Simulation summary

trigonal In₂Te₃ (indium telluride) (P3̄m1, #164) by r2SCAN+rVV10 => volume of the unit cell 157.3 Å³, number of formula units Z 1
monoclinic Ra₅Sb₄Te₃ (C2/m, #12) by r2SCAN+rVV10 => volume of the unit cell (Z = 2) 1059 Å³, volume per atom 44.14 Å³
monoclinic LiCr₂O₄ (lithium chromium oxide) (P2/m, #10) by r2SCAN+U => volume of the unit cell 62.09 Å³, number of atoms in the cell 7, volume per atom 8.870 Å³
triclinic Se₈IBr (P1, #1) by rev-vdW-DF2 => volume of the unit cell 274.1 Å³, number of formula units Z 1
L12 Ti₃Al by DFT (r2SCAN) => volume of the unit cell 66.36 Å³, number of atoms in the cell 4, volume per atom 16.59 Å³
tetragonal ZnGe₄S₅ (I4/mmm, #139) by vdW-DF-C09 => volume of the unit cell (Z = 2) 382.3 Å³
rhombohedral MgPtO₃ (magnesium platinum oxide) (R3̄, #148) by vdW-DF-cx => volume of the unit cell (hexagonal axes, Z = 6) 325.2 Å³
tetragonal ordered Sn₀.₂₅Si₀.₂₅Ge₀.₅ (P4̄m2, #115) by DFT-PBEsol => volume of the unit cell 98.39 Å³, number of atoms in the cell 4
hexagonal BaSrRu₂O₆ (barium strontium ruthenium oxide) (P6₃/mmc, #194) by DFT-PBEsol => volume of the unit cell 256.9 Å³, number of atoms in the cell 20, volume per atom 12.85 Å³
monoclinic HfGeAs₂ (P2₁/m, #11) by r2SCAN+rVV10 => volume of the unit cell (Z = 20) 1562 Å³
monoclinic intermetallic Y₈CuAl₂ (C2/m, #12) by DFT (r2SCAN) => volume of the unit cell (Z = 2) 605.7 Å³, volume per atom 27.53 Å³
cubic CdF₂ by DFT (r2SCAN) => volume of the unit cell (12 atoms) 155.9 Å³
L12 Pt₃In (Pm3̄m, #221) by DFT-PBE => volume of the unit cell (Z = 1) 66.73 Å³, volume per atom 16.68 Å³
monoclinic CaO₂ (calcium oxide) (C2/c, #15) by r2SCAN+rVV10 => volume of the unit cell 145.9 Å³, number of atoms in the cell 12, volume per atom 12.16 Å³
trigonal LaFe₂As₂ (lanthanum iron arsenide) (P3₂21, #154) by DFT-PBE => volume of the unit cell (Z = 3) 278.9 Å³
MgLa2SnO6 (R-3) by r2SCAN+D3(BJ) => volume of the unit cell (hexagonal axes, Z = 3) 382.6 Å³
rhombohedral InCr₃O₆ (indium chromium oxide) (R3, #146) by r2SCAN+U+rVV10 => volume of the unit cell (hexagonal axes, 30 atoms) 310.5 Å³
triclinic intermetallic PdNi₂Sn₄ (P1̄, #2) by hybrid DFT (HSE06) => volume of the unit cell (7 atoms) 130.0 Å³, volume per atom 18.57 Å³
brookite TiO₂ by SevenNet-l3i5 (machine-learned potential) => volume of the unit cell (24 atoms) 264.8 Å³
tetragonal SnSe₂ (tin selenide) (I4/mcm, #140) by rVV10 => volume of the unit cell (12 atoms) 324.2 Å³
orthorhombic SrLa₂ZnO₅ (strontium lanthanum zinc oxide) (Pnma, #62) by DFT (r2SCAN) => volume of the unit cell 538.9 Å³, number of formula units Z 4
cubic intermetallic Mg₂Sc (Fd3̄m, #227) by DFT-PBEsol => volume of the unit cell 548.7 Å³, number of formula units Z 8
monoclinic Y₂In₂SeS₅ (Cm, #8) by PET-OMat-S+D3(BJ) (machine-learned potential) => volume of the unit cell (20 atoms) 509.6 Å³
Mg3Sb2P4 (P-43m) by PET-MAD-S 1.6 (machine-learned potential) => volume of the unit cell 225.2 Å³, number of formula units Z 1